Computed values

Q: What does r2SCAN+rVV10 give for Al2 Rb2 S10 Si3 (Fdd2)?
A: The energy above hull is 22 meV/atom, the cohesive energy is 4.34 eV/atom and the density is 2.41 g/cm³.

Task: estimate the r2SCAN+U result for LiSrLa3MnO8 (Amm2).
Answer: energy above hull 5 meV/atom and density 6.30 g/cm³

Q: What does r2SCAN+rVV10 give for Cl8 Pa2 Se1 (C2/m)?
A: The energy above hull is 88 meV/atom, the cohesive energy is 4.45 eV/atom, the density is 3.68 g/cm³ and the formation energy with spin-orbit coupling is -2.012 eV/atom.

Q: What does r2SCAN+rVV10 give for C$_{8}$H$_{12}$CuN$_{6}$O$_{4}$ (P$\bar{1}$)?
A: The energy above hull is 384 meV/atom, the cohesive energy is 4.46 eV/atom and the density is 1.81 g/cm³.

Q: What does r2SCAN+rVV10 give for C$_{9}$H$_{12}$BNO$_{4}$ (P2$_{1}$)?
A: The energy above hull is 143 meV/atom, the cohesive energy is 4.95 eV/atom and the density is 1.59 g/cm³.

Task: estimate the r2SCAN+U+rVV10 result for Mo2 O5 (Pmmn).
Answer: energy above hull 63 meV/atom and density 4.75 g/cm³

Q: What does r2SCAN+rVV10 give for Be2BrCl3 (Cm)?
A: The energy above hull is 14 meV/atom, the cohesive energy is 3.75 eV/atom and the density is 2.46 g/cm³.

Q: What does r2SCAN+rVV10 give for Cl4 In2 Zn1 (P2$_{1}$)?
A: The energy above hull is 7 meV/atom, the cohesive energy is 2.93 eV/atom and the density is 3.76 g/cm³.

Task: estimate the r2SCAN+U+rVV10 result for Br6 Cs1 Sr1 Ti1 (P1).
Answer: energy above hull 62 meV/atom and density 4.20 g/cm³

Task: estimate the r2SCAN+rVV10 result for F2 Ge1 H4 N2 (C2/m).
Answer: energy above hull 0.0 meV/atom, cohesive energy 3.87 eV/atom and density 3.30 g/cm³

Task: estimate the r²SCAN result for O7 Se3 Tl2 (P$\bar{1}$).
Answer: energy above hull 0.0 meV/atom, cohesive energy 3.47 eV/atom, density 5.56 g/cm³ and formation energy with spin-orbit coupling -0.804 eV/atom

Q: What does r2SCAN+rVV10 give for C$_{10}$H$_{13}$Cl$_{2}$NO$_{4}$ (P$\bar{1}$)?
A: The energy above hull is 259 meV/atom, the cohesive energy is 4.58 eV/atom and the density is 1.62 g/cm³.

Q: What does r2SCAN+rVV10 give for Ce2 Pb1 Rb2 S6 (C2/m)?
A: The energy above hull is 41 meV/atom, the cohesive energy is 4.57 eV/atom, the density is 4.15 g/cm³ and the formation energy with spin-orbit coupling is -1.650 eV/atom.

Task: estimate the r2SCAN+rVV10 result for Ba2 In2 Se5 (Pbca).
Answer: energy above hull 0.0 meV/atom, cohesive energy 4.10 eV/atom and density 5.40 g/cm³

Q: What does r2SCAN+rVV10 give for LaAg3Se3 (R-3)?
A: The energy above hull is 34 meV/atom, the cohesive energy is 4.02 eV/atom and the density is 6.75 g/cm³.

Q: What does r2SCAN+U+rVV10 give for Cl4 Mn1 Sn1 (Pmn2$_{1}$)?
A: The energy above hull is 78 meV/atom, the density is 3.33 g/cm³ and the formation energy with spin-orbit coupling is -1.305 eV/atom.